At the r2SCAN level, Ba1 C2 O6 Pb1 in No. 15 shows a CB effective mass m_e* at 8° from the a* direction of 1.3 mₑ, an electron m* (∥ b) of 1.7 mₑ and an electron m* at 8° relative to the c axis of 2.2 mₑ. At the r2SCAN level, ordered Ba0.5Sr0.25Ca0.25 in No. 216 shows a ħω_p of 1.40 eV, an rms Fermi velocity ⟨v_F²⟩^(1/2) of 2.27 ×10⁵ m/s and a figure of merit ρ_0λ of 61.9 ×10⁻¹⁶ Ω m². According to r2SCAN, Cu1 Ge2 Zr1 in No. 129 has an elastic tensor component C11 of 220 GPa, an elastic tensor component C12 of 82.3 GPa, an elastic tensor component C13 of 87.7 GPa, an elastic tensor component C33 of 184 GPa, an elastic tensor component C44 of 93.4 GPa and an elastic tensor component C66 of 94.8 GPa. According to HSE06, LiAgZnSiSe4 in I-4 (remark: without LO-TO splitting) has a highest optical phonon frequency at Γ of 434 1/cm. According to HSE06, ordered Th7Hf3.5Ti0.5O22 in No. 1 has a theoretical smallest direct band-gap energy E_g,dir of 5.20 eV. At the r2SCAN level, Ga2O3 in P63/mmc shows a one-dimensional r.m.s. amplitude of vibration of gallium atoms at 0 K of 0.037 Å and a one-dimensional r.m.s. amplitude of vibration of oxygen atoms at 0 K of 0.052 Å. At the MACE-MPA-0 (machine-learned potential) level, Sc2SeP in R-3m shows a lowest ω_opt(Γ) (< 0 if imaginary) of 145.0 1/cm. At the r²SCAN shifted to the HSE06 gap level, Mg1 N2 Zr1 in No. 166 shows a theoretical absorption threshold measured from the band-gap energy of 1.14 eV, a direct optical absorption onset E_onset at 10 μm⁻¹ of 3.23 eV, a coefficient of direct absorption for 589 nm light of 0.00 per μm and an ideal solar cell efficiency for a 0.5 μm thick absorber with direct absorption only of 1.7 %. At the r2SCAN level, ScGe in Cmcm shows a lowest ω_opt(Γ) (< 0 if imaginary) of 115.5 1/cm, an electron-phonon coupling strength λ of 0.280 and an electronic mean free path at T = 300 K of 8.135 nm. According to r²SCAN+U, Cr2 Li6 O7 in No. 2 has an effective mass of holes at 11° to the a-axis of 5.7 mₑ, a hole effective mass m_h* at 14° from [001] of 12 mₑ and a hole mass 8° off the (010) normal of 38 mₑ. At the r²SCAN+rVV10 level, Ga2 Ir1 Ru1 in No. 123 (remark: doubtful: it includes the strain energy of another functional's geometry) shows a mixing energy relative to IrGa and RuGa in the Pm-3m structure of -65.91 meV per atom. At the r²SCAN+rVV10 level, Immm Na2PtO2(001) on P4mm BaTiO3(110) shows a work of interfacial separation of 0.751 J/m2, a shortest distance across the interface of 2.23 Å and an interface dipole barrier of -1.19 eV.